Crystal, Symmetry, Case, Theory, Remark, Result
K2LiAlP2, Ibam, Ba on K's site, r²SCAN with HSE06 band edges, further charges may be stable, full width at half maximum of the emission band at 300 K for hole capture at charge 0 0.31 eV
kyawthuite (BiSbO4), -, vacant Sb site, r²SCAN with HSE06 band edges, -, "PL FWHM (300 K, electron capture, initial charge -2) 0.60 eV"
Ba13Sn8Si6As22, I-42m, "antisite As on the Si sublattice, site 4d at 0 0.5 0.25", r²SCAN+rVV10 with HSE06 band edges, -, full width at half maximum of the emission band at 300 K for hole capture at charge 0 0.23 eV
Si, -, substitutional Mg, r²SCAN with HSE06 band edges, further charges may be stable, full width at half maximum of the emission band at 300 K for hole capture at charge -1 0.19 eV
Ga4SnO7, Pmn2_1, antisite Ga on the Sn sublattice, r²SCAN with HSE06 band edges, -, full width at half maximum of the emission band at 300 K for hole capture at charge -1 0.67 eV
Zn2SnSe4, I-4, N on the Se site, r²SCAN+rVV10 with HSE06 band edges, further charges may be stable, "PL FWHM (300 K, electron capture, initial charge 0) 0.32 eV"
ZnMo2O7, P2_1, Co on the Zn site, r²SCAN with HSE06 band edges, -, "PL FWHM (300 K, electron capture, initial charge +1) 0.63 eV"
Y3IrO6, R-3, Mg on the Y site, r²SCAN with HSE06 band edges, further charges may be stable, "PL FWHM (300 K, electron capture, initial charge 0) 0.57 eV"
InAl2As3, Cc, antisite As on the In sublattice, r²SCAN+rVV10 with HSE06 band edges, -, "PL FWHM (300 K, electron capture, initial charge +1) 0.25 eV"
CaMg3GeN4, Cm, vacant Ca site, r²SCAN with HSE06 band edges, -, "PL FWHM (300 K, electron capture, initial charge -1) 0.42 eV"
Y3ONS2, C2/m, C on the O site, r²SCAN with HSE06 band edges, further charges may be stable, full width at half maximum of the emission band at 300 K for hole capture at charge -1 0.44 eV
perovskite CaZrS3, -, antisite Ca on the Zr sublattice, r²SCAN with HSE06 band edges, further charges may be stable, "PL FWHM (300 K, electron capture, initial charge -1) 0.48 eV"
La2Zr2O7, Fd-3m, Hf on La's site, r²SCAN with HSE06 band edges, further charges may be stable, full width at half maximum of the emission band at 300 K for hole capture at charge -3 0.54 eV
In2MoO6, P4_2/mnm, vanadium on the In site, r²SCAN with HSE06 band edges, "further charges may be stable; Its formation energy is below zero at every Fermi level, so either the crystal takes up this defect in bulk, or a competing phase that would limit it isn't listed", full width at half maximum of the emission band at 300 K for hole capture at charge +1 0.56 eV
Ga7BN8, Cm, N self-interstitial, r²SCAN with HSE06 band edges, further charges may be stable, "PL FWHM (300 K, electron capture, initial charge +1) 0.64 eV"
ordered Ga0.75Al0.25N, Cm, "antisite N on the Ga sublattice, site 2a at 0 0 0", r²SCAN with HSE06 band edges, -, full width at half maximum of the emission band at 300 K for hole capture at charge 0 0.52 eV
ordered Cd0.2Zn0.8O, I-4m2, "N on the O site, site 4f at 0 0.5 0.06", r²SCAN with HSE06 band edges, -, full width at half maximum of the emission band at 300 K for hole capture at charge -1 0.37 eV
Zn2AlO2N, Cmc2_1, vacant Al site, r²SCAN with HSE06 band edges, further charges may be stable, full width at half maximum of the emission band at 300 K for hole capture at charge -1 0.43 eV
Ga4SiO8, C2/m, "Cl on the O site, site 4i at 0.35 0 0.54", r²SCAN with HSE06 band edges, -, full width at half maximum of the emission band at 300 K for hole capture at charge 0 0.71 eV
Ba4PtTi2O10, Cmce, Al on the Ti site, r²SCAN with HSE06 band edges, -, "PL FWHM (300 K, electron capture, initial charge 0) 0.57 eV"
CaGa2S4, Fddd, "Li on Ca's site, site 8b at 0.12 0.12 0.62", r²SCAN with HSE06 band edges, further charges may be stable, "PL FWHM (300 K, electron capture, initial charge 0) 0.40 eV"
Mg2HgTe3, Cc, "vacant Mg site, site 4a at 0.0 0.25 0.5", r²SCAN+rVV10 with HSE06 band edges, further charges may be stable, "PL FWHM (300 K, electron capture, initial charge -1) 0.33 eV"
NH4ScAs2O7, P2_1/c, "F on the O site, site 4e at 0.15 0.6 0.02", r²SCAN with HSE06 band edges, "The perfect crystal gains by a distortion that a defect or a carrier set off in another calculation, so it is probably unstable at 0 K, and these numbers are for the undistorted form", "PL FWHM (300 K, electron capture, initial charge 0) 0.89 eV"
Sr8PtSi2O14, C2, Sr on Pt's site, r²SCAN with HSE06 band edges, further charges may be stable, "PL FWHM (300 K, electron capture, initial charge -1) 0.71 eV"